Simulation summary

rhombohedral MgZn2Fe3O8 in R-3m, No. 166 by r2SCAN+U -> Zn 3d projected DOS at the Fermi level (states/eV per Zn atom) 0.073, Fe 3d projected DOS at the Fermi level (states/eV per Fe atom) 0.37, O 2p projected DOS at the Fermi level (states/eV per O atom) 0.57
LiGaTeS in Pna21 by DFT-r2SCAN -> atomic volume 25 Å³/atom
rhombohedral In4Se3S in R3m, No. 160, under biaxial strain of +2% in the (0001) plane by HSE06+D3(BJ) -> lowest zone-center optical phonon frequency (negative if imaginary) 23.88 1/cm
rhombohedral MgPt4Ga2Al in R-3m, No. 166 by DFT-r2SCAN -> second-order elastic constant C11 271 GPa, second-order elastic constant C12 158 GPa, second-order elastic constant C13 110 GPa, second-order elastic constant C33 143 GPa, second-order elastic constant C44 38.8 GPa, second-order elastic constant C14 -7.5 GPa
Ba2MnPt4Ga3 in P-4m2 by DFT-r2SCAN -> electron occupation of the 5p subshell per barium atom 5.9, occupied Ba 5p band center relative to the Fermi level -13.35 eV, electron occupation of the 3d subshell per manganese atom 5.4, occupied Mn 3d band center relative to the Fermi level -3.51 eV, electron occupation of the 5d subshell per platinum atom 9.1, occupied Pt 5d band center relative to the Fermi level -3.36 eV
monoclinic Mn3CoNi4 in C2/m, No. 12 by DFT-r2SCAN -> net spin moment 0.9 μ_B/atom
tetragonal Mg4Cu3Ag in P4/mmm, No. 123 by DFT-r2SCAN -> Im ε_inter at ħω = 3 eV 4.2, Im ε_inter at ħω = 5 eV 2.8
orthorhombic Y2AlSi in Pmc21, No. 26 by DFT-r2SCAN -> mean Bader atomic volume of yttrium 17.9 Å3, mean Bader atomic volume of aluminum 24.3 Å3, mean Bader atomic volume of silicon 33.6 Å3
Cu2TiTe3 in C2/m, Nb on Ti's site, in the growth that favours it most by r2SCAN with HSE06 band edges (remark: further charges may be stable) -> defect formation energy at the valence band maximum (q = +1) 0.46 eV, defect formation energy at the valence band maximum (q = 0) 0.72 eV
BaB2O4 in R-3c, electrons by HSE06 with spin–orbit coupling -> absolute Seebeck coefficient S(T = 900 K) at doping level N = 1e+18 cm⁻³ -570 μV K⁻¹, absolute Seebeck coefficient S(T = 900 K) at doping level N = 1e+19 cm⁻³ -373 μV K⁻¹, absolute Seebeck coefficient S(T = 900 K) at doping level N = 1e+20 cm⁻³ -184 μV K⁻¹
zinc-blende BAs, sulfur diffusing interstitially, q = 0 by DFT-r2SCAN (remark: this method missed its lab check) -> energy barrier for migration in three dimensions 1.01 eV
monoclinic C10H19Cl2N5O2 in P21, No. 4 by DFT-HSE06 -> calculated direct gap Eg^dir 5.81 eV, calculated fundamental gap including spin–orbit effects 5.81 eV
rhombohedral BaScF6 in R-3m, No. 166 by DFT-r2SCAN -> hyperbolic spectral bandwidth Δ(ħω) 1.00 eV, ⟨ε2^inter⟩ (800–2500 nm) 1.4
KLaSn2O6 in P4/mmm, +2.4% uniaxial strain along [100] by SCAN -> atomic volume 14 Å³/atom
monoclinic Mg4MnO5 in C2/m, No. 12, T/K = 600 by r2SCAN+U -> a-axis phonon thermal conductivity κph 8.0 W m⁻¹ K⁻¹, lattice thermal conductivity along the b axis 10 W m⁻¹ K⁻¹, κph ∥ c 6.9 W m⁻¹ K⁻¹
tetragonal Ni2Ge in P4/nmm, No. 129 by DFT-r2SCAN -> ΔE vs. competing phases 25 meV per atom, total DOS at the Fermi energy 0.26 per eV per atom